DFT results

compound	space group	method	remark	result
As1 Ba2 Sb1 Sn1	P21/m	r2SCAN + spin-orbit coupling	The undoped crystal's own electrons and holes change the coefficient by 10 μV/K or more up to 10¹⁹ per cm³ at 300 K, up to 10²⁰ at 600 K and up to 10²⁰ at 900 K, and the second set's often at heavier doping and lower temperature too. Those values, of which some even have their sign reversed, hang on the gap, and on giving electrons and holes the same relaxation time. r2SCAN usually makes a gap too narrow. HSE06 gives these bands a gap of 0.28 eV	undoped carriers of each sign (300 K) 1.3e+18 per cm³; undoped carriers of each sign (600 K) 9.3e+18 per cm³; undoped carriers of each sign (900 K) 2.5e+19 per cm³
Se3 Sn1	P21/m	r2SCAN + spin-orbit coupling	The undoped crystal's own electrons and holes change the coefficient by 10 μV/K or more up to 10²⁰ per cm³ at 300 K, up to 10²⁰ at 600 K and up to 10²¹ at 900 K, and the second set's often at heavier doping and lower temperature too. Those values hang on the overlap, and on giving electrons and holes the same relaxation time. r2SCAN can close a real gap. HSE06 gives these bands no gap	undoped carriers of each sign (300 K) 2.4e+20 per cm³; undoped carriers of each sign (600 K) 3e+20 per cm³; undoped carriers of each sign (900 K) 4.1e+20 per cm³
Ag2 Cd1 Sn1 Te4	I-42m	HSE06 + spin-orbit coupling	-	undoped carriers of each sign (300 K) 1e+15 per cm³; undoped carriers of each sign (600 K) 1.7e+17 per cm³; undoped carriers of each sign (900 K) 1.6e+18 per cm³
B1 Ca1 N3 Sr2	P4/mmm	HSE06 + spin-orbit coupling	-	undoped carriers of each sign (900 K) 2e+15 per cm³
Ba1 Bi2 O1 Sr3	I4mm	HSE06 + spin-orbit coupling	-	undoped carriers of each sign (600 K) 2.1e+16 per cm³; undoped carriers of each sign (900 K) 3.9e+17 per cm³
marcasite-type RuP2	Pnnm	HSE06 + spin-orbit coupling	-	undoped carriers of each sign (600 K) 3e+15 per cm³; undoped carriers of each sign (900 K) 1.9e+17 per cm³
InSiTe3	C2/m	r2SCAN + spin-orbit coupling	The undoped crystal's own electrons and holes change the coefficient by 10 μV/K or more up to 10¹⁸ per cm³ at 600 K and up to 10¹⁹ at 900 K, and the second set's often at heavier doping and lower temperature too. Those values, of which some even have their sign reversed, hang on the gap, and on giving electrons and holes the same relaxation time. r2SCAN usually makes a gap too narrow. HSE06 gives these bands a gap of 0.91 eV	undoped carriers of each sign (600 K) 1.4e+17 per cm³; undoped carriers of each sign (900 K) 2.9e+18 per cm³
Ag2 Ge1 Hg1 S4	Pc	r2SCAN + spin-orbit coupling	The undoped crystal's own electrons and holes change the coefficient by 10 μV/K or more up to 10¹⁹ per cm³ at 900 K, and the second set's often at heavier doping and lower temperature too. Those values hang on the gap, and on giving electrons and holes the same relaxation time. r2SCAN usually makes a gap too narrow. HSE06 gives these bands a gap of 1.54 eV	undoped carriers of each sign (600 K) 6.9e+15 per cm³; undoped carriers of each sign (900 K) 2.4e+17 per cm³
Ga1 Ge1 Sb1	P-3m1	r2SCAN + spin-orbit coupling	The undoped crystal's own electrons and holes change the coefficient by 10 μV/K or more up to 10²⁰ per cm³ at 300 K, up to 10²⁰ at 600 K and up to 10²⁰ at 900 K, and the second set's often at heavier doping and lower temperature too. Those values hang on the overlap, and on giving electrons and holes the same relaxation time. r2SCAN can close a real gap	undoped carriers of each sign (300 K) 7e+19 per cm³; undoped carriers of each sign (600 K) 9e+19 per cm³; undoped carriers of each sign (900 K) 1.2e+20 per cm³
Pt2 Se3 Tl1	P-3m1	HSE06 + spin-orbit coupling	-	undoped carriers of each sign (600 K) 1.2e+16 per cm³; undoped carriers of each sign (900 K) 5.5e+17 per cm³
KCdSb	P4/nmm	r2SCAN + spin-orbit coupling	The undoped crystal's own electrons and holes change the coefficient by 10 μV/K or more up to 10²⁰ per cm³ at 300 K, up to 10²⁰ at 600 K and up to 10²⁰ at 900 K, and the second set's often at heavier doping and lower temperature too. Those values, of which some even have their sign reversed, hang on the gap, and on giving electrons and holes the same relaxation time. r2SCAN usually makes a gap too narrow. HSE06 gives these bands a gap of 0.14 eV	undoped carriers of each sign (300 K) 2.3e+19 per cm³; undoped carriers of each sign (600 K) 4.8e+19 per cm³; undoped carriers of each sign (900 K) 7.5e+19 per cm³
Au1 O3 Se1	P-1	r2SCAN + spin-orbit coupling	The undoped crystal's own electrons and holes change the coefficient by 10 μV/K or more up to 10¹⁸ per cm³ at 900 K, and the second set's often at heavier doping and lower temperature too. Those values hang on the gap, and on giving electrons and holes the same relaxation time. r2SCAN usually makes a gap too narrow. HSE06 gives these bands a gap of 2.17 eV	undoped carriers of each sign (600 K) 5.2e+15 per cm³; undoped carriers of each sign (900 K) 5.9e+17 per cm³